Simulation summary

r2SCAN meta-GGA predicts that Au2Hf3Zr4N6 (space group I4mm) has a volume of the unit cell of 424.8 Å³, a number of atoms in the cell of 30 and a volume per atom of 14.16 Å³.